With r²SCAN+D4, we obtain for As1 Na2 Tl1 (P2_1/m, No. 11) a unit cell volume of 204.4 Å³ and a number of atoms in the cell of 8.
Calculations on Al1 Cl8 Cu2 Ga1 (C2, No. 5) with SOGGA yield a unit-cell volume of 586.1 Å³ and a number of formula units Z of 2.
With r²SCAN+rVV10, we obtain for Cu1 Ga1 I4 (Pc, No. 7) a volume of the conventional unit cell (Z = 2) of 424.0 Å³ and a volume per atom of 35.33 Å³.
With r2SCAN, we obtain for SrLa7Al8O24 (Pm-3m) a volume of the conventional unit cell of 434.4 Å³ and a number of formula units Z of 1.
Calculations on t-HfO2 with MACE-MPA-0 (machine-learned potential) yield a unit cell volume (Z = 2) of 67.51 Å³.
With r²SCAN+rVV10, we obtain for I12 Mn1 Tb7 (R-3, No. 148) a volume of the unit cell (hexagonal axes) of 2214 Å³, a number of atoms in the cell of 60 and a volume per atom of 36.90 Å³.
Calculations on Co3 Cu1 Ni1 Ta1 (R3m, No. 160) with r2SCAN yield a unit cell volume (hexagonal axes) of 216.3 Å³ and a number of atoms in the cell of 18.
With PET-OMat-S (machine-learned potential), we obtain for Ag2 Al8 Cu2 Ni3 Pt1 (Fmm2, No. 42) a cell volume (64 atoms) of 904.6 Å³.
Calculations on Cu3BrI2 (Imm2) with PBEsol yield a unit cell volume (12 atoms) of 297.0 Å³.
Calculations on Ba1 Ca4 Te5 (C2/m, No. 12) with MACE-MPA-0 (machine-learned potential) yield a unit cell volume of 702.5 Å³ and a number of formula units Z of 2.
Calculations on Co1 Fe1 Ni1 Pd1 (Pmmm, No. 47) with EAM (force field) yield a unit cell volume (4 atoms) of 49.25 Å³.
With PBE, we obtain for Ge11 Mg1 V4 (P4mm, No. 99) a conventional cell volume (Z = 1) of 275.0 Å³.
With HSE06, we obtain for Ba1 N6 (C2/m, No. 12) a unit cell volume of 254.2 Å³ and a number of formula units Z of 2.
Calculations on Ca2Ti2O5 (P4/mmm) with SevenNet-l3i5 (machine-learned potential) yield a cell volume V of 111.0 Å³ and a number of formula units Z of 1.
Calculations on Cu3 Pd1 (P6_3/mmc, No. 194) with HSE06 yield a unit-cell volume of 102.3 Å³ and a number of atoms in the cell of 8.
With GAM, we obtain for CaNi3Al2 (P6/mmm) a unit cell volume (6 atoms) of 91.70 Å³.
Calculations on Ni1 Ru1 (R-3m, No. 166) with optB88-vdW yield a conventional cell volume (hexagonal axes) of 74.76 Å³ and a number of atoms in the cell of 6.
Calculations on F2 Mn1 Ni1 O2 (Cmmm, No. 65) with r²SCAN+rVV10 yield a conventional cell volume (12 atoms) of 118.8 Å³.
With PBEsol, we obtain for Ca2 O4 Zr1 (I4/mmm, No. 139) a cell volume (Z = 2) of 199.4 Å³.
Calculations on Au1 In4 Ni7 (P2/m, No. 10) with r2SCAN yield a conventional cell volume of 168.4 Å³ and a number of formula units Z of 1.
Calculations on Al3 As2 Ga1 P2 (Cmm2, No. 35) with SevenNet-l3i5 (machine-learned potential) yield a unit-cell volume of 353.0 Å³ and a number of atoms in the cell of 16.
Calculations on Co1 Ti1 Zn2 (I4/mmm, No. 139) with r2SCAN yield a unit cell volume (8 atoms) of 106.6 Å³.
With LDA, we obtain for As1 Cd1 La1 O1 (P4/nmm, No. 129) a unit cell volume of 156.9 Å³ and a number of atoms in the cell of 8.
With r2SCAN, we obtain for Rh4 Sc2 Zn1 Zr1 (R-3m, No. 166) a volume of the unit cell (hexagonal axes, 24 atoms) of 383.0 Å³.
With r2SCAN, we obtain for Cd1 O7 S2 (P-1, No. 2) a volume of the unit cell (20 atoms) of 295.4 Å³ and a volume per atom of 14.77 Å³.
With PET-OMAD-S (machine-learned potential), we obtain for CaZnSb2 (I4/mmm) a unit-cell volume of 392.8 Å³ and a number of formula units Z of 4.
With r2SCAN, we obtain for NbAu (Cmme) a conventional cell volume of 141.2 Å³ and a number of atoms in the cell of 8.
With r2SCAN, we obtain for Ag1 B1 Hf1 (P-3m1, No. 164) a cell volume of 88.26 Å³ and a number of atoms in the cell of 6.
With r²SCAN+U, we obtain for Mg5 O6 V1 (C2/m, No. 12) a volume of the unit cell (24 atoms) of 227.0 Å³.
Calculations on Ba2 Bi3 Nd2 (R-3m, No. 166) with r²SCAN+rVV10 yield a volume of the unit cell (hexagonal axes, 21 atoms) of 894.0 Å³ and a volume per atom of 42.57 Å³.
With r2SCAN, we obtain for BaLa2Pt (R-3m) a unit-cell volume (hexagonal axes) of 503.0 Å³ and a number of atoms in the cell of 12.
With r²SCAN+U, we obtain for Ce4 F24 Na4 Pb1 Rb7 (P2, No. 3) a unit cell volume (40 atoms) of 735.6 Å³.